Crystal & Space group & Case & Theory & Remark & Result \\
\hline
Na2Cu2ZrS4 & C2/m & Zr vacancy & r2SCAN with HSE06 band edges & - & number of unpaired electrons in the -3 charge state 1 \\
RbAgSeCl6 & P312 & - & HSE06 & - & theoretical band gap E$_{g}$ 3.26 eV \\
NaGaH3BP2O10 & C2/c & holes & r2SCAN + spin-orbit coupling & The holes are so heavy that they may hop rather than move in bands, which the calculation assumes & Seebeck coefficient at 300 K and a carrier concentration of 1e+18 cm⁻³ 778 uV/K; Seebeck coefficient at 300 K and a carrier concentration of 1e+19 cm⁻³ 580 uV/K; Seebeck coefficient at 300 K and a carrier concentration of 1e+20 cm⁻³ 382 uV/K; Seebeck coefficient at 300 K and a carrier concentration of 1e+21 cm⁻³ 184 uV/K \\
Hg2Zn2STe2Se & Pm & - & PBEsol & - & lowest zone-centre optic mode frequency (negative when imaginary) 18.55 cm⁻¹ \\
Mo2SSe2Te & - & Sb substituting for Se (site 2 of 2) in a sheet, 1 in 12 & r2SCAN & - & a 3.336 Å; lattice constant b 5.782 Å; thickness between the outermost atoms 3.944 Å; average distance from the dopant site to its 3 nearest neighbors 2.789 Å; per-atom area change ΔA/A$_{0}$ 0.025 % \\
NH$_{4}$AlBP$_{2}$O$_{8}$(OH) & P2$_{1}$/c & - & r2SCAN & - & Pugh's ratio B/G 1.44; longitudinal sound velocity 6.53 km/s; transverse wave speed c$_{T}$ 3.92 km/s; average sound velocity 4.34 km/s; characteristic Debye temperature Θ 613 K; minimum phonon thermal conductivity 1.8 W/(m·K) \\
Sc$_{2}$NiGe & P2$_{1}$/m & - & r2SCAN & - & real part of the relative permittivity at 633 nm 0.34; imaginary dielectric function ε$_{2}$(633 nm) 19 \\
Ca2Al2Hf2O9 & Pbcn & O vacancy, site 8d at 0.01 0.23 0.93, in the growth that favours it most & r2SCAN with HSE06 band edges & further charges may be stable & formation energy (E$_{F}$ = E$_{g}$/2) 0.36 eV \\